{"compound": "AgPdTb₂", "space_group": "#225", "method": "r2SCAN meta-GGA", "unit-cell volume [Å³]": 360.3, "number of atoms in the cell": 16}